DFT-r2SCAN run on Zn2CdMgS4 in #121, Cl(S), 1 of 20 replaced finished: substitution energy = 1.45 eV